At the DFT-HSE06 level, an aluminum-for-silicon substitution in Ga2Si2O7 (P21/c) shows a transition level above valence band (0/-1) of 1.48 eV and a transition level below conduction band (0/-1) of 4.35 eV.
At the DFT-HSE06 level, hydrogen at an interstitial site in potassium silver arsenide (K3Ag3As2) (R-3m) shows a transition level above valence band (+1/-1) of 1.26 eV and a transition level below conduction band (+1/-1) of 0.38 eV.